formula, space group, theory, lightness (L*), a* value, CIE b*, C*ab
SrCu2Sb2O4Se2, I4/mmm, r2SCAN+rVV10, 43, -10, -13, 16